Computed values

Crystal & Symmetry & Functional & Remark & Result \\
\hline
Ba2CaLa & P4mm & r2SCAN meta-GGA & - & mean atomic volume 53.0 Å³ per atom \\
Ti2Se3 & P-31c & r2SCAN meta-GGA & - & Ti 3d partial density of states at the Fermi level per eV per Ti atom 0.70; Se 4p partial density of states at the Fermi level per eV per Se atom 0.048 \\
SrCaCrNbO6 & Pc & r2SCAN+U & - & mean atomic volume 11.9 Å³ per atom \\
Li2AgSn2 & I4_1/amd & r2SCAN + spin-orbit coupling & The undoped crystal's own electrons and holes change the coefficient by 10 μV/K or more up to 10²¹ per cm³ at 300 K, up to 10²¹ at 600 K and up to 10²¹ at 900 K, and the second set's often at heavier doping and lower temperature too. Those values hang on the overlap, and on giving electrons and holes the same relaxation time. r2SCAN can close a real gap & undoped Seebeck coefficient at 600 K 10 uV/K; undoped Seebeck coefficient at 900 K 14 uV/K \\
Y2AlSn & P2_1/m & r2SCAN meta-GGA & - & ħω_p (intraband, unscreened) 3.06 eV; minimum unscreened plasma energy over polarizations 1.78 eV; lowest bulk plasmon energy 13.55 eV; αs (opaque sample) 53 %; light transmittance τv of a 10 nm layer 32 %; width of the hyperbolic region 0.00 eV \\
K4OIBr & I4mm & r2SCAN+rVV10 & - & ΔE_hull 8 meV atom⁻¹; cohesive energy (E_coh) 2.94 eV atom⁻¹; D_calc 2.81 g/cm3; formation energy per atom including spin-orbit coupling -1.582 eV atom⁻¹ \\
Cu2Mg3(AsO4)3 & C2/c & r2SCAN meta-GGA & - & dNN(As–O) 1.68 Å; dNN(Cu–O) 1.86 Å; dNN(Mg–O) 2.04 Å \\
MnTi(SO4)3 & R3c & r2SCAN+U & - & rms vibrational amplitude of oxygen in the c direction at 298 K 0.116 Å; rms displacement of O perpendicular to c at 298 K 0.121 Å \\
Na2CuSiS4 & I-4 & r2SCAN meta-GGA & - & effective density of states in the valence band at 300 K 1.7e+20 cm^-3; energy separation to the next valence band of the same spin 0.00 eV; absolute VBM↑–VBM↓ separation 0.06 eV \\
Na3LiTi2F12 & P-421c & r2SCAN meta-GGA & - & ΔE(VB1–VB2) 0.00 eV \\
W2TeSeS2 & P3m1 & r2SCAN+rVV10 shifted to the HSE06 gap & - & photon energy at which the direct absorption coefficient reaches 10 μm⁻¹ 1.77 eV; coefficient of direct absorption for 589 nm light 20 per μm; ideal solar cell efficiency for a 0.5 μm thick absorber with direct absorption only 0.8 % \\
Au4ZnGa2 & R-3m & r2SCAN meta-GGA & - & CIE L* 86; CIELAB a* 3; b* -2; metric chroma C*ab 3 \\